| Formula | Symmetry | System | Theory | δ_IS (Sn, rel. to CaSnO3 or SnO2) [mm/s] | Quadrupole splitting (QS) at the Sn site [mm/s] | EFG V_zz (Sn) [×10²¹ V/m²] | EFG asymmetry (Sn) |
|---|---|---|---|---|---|---|---|
| Chevrel-phase SnMo6Se8 | - | 119Sn Mössbauer effect | r²SCAN | 3.85 | 0.67 | -8.10 | 0.00 |
| SnWF5 | C2/c | 119Sn Mössbauer spectrum | r²SCAN | 3.98 | 1.33 | -15.0 | 0.65 |
| BaPd2SnS4 | #121 | 119Sn Mössbauer effect | r²SCAN | 1.86 | 0.31 | -3.73 | 0.00 |
| LaSnF5 | #15 | 119Sn Mössbauer effect | r²SCAN | 3.38 | 1.62 | -19.0 | 0.39 |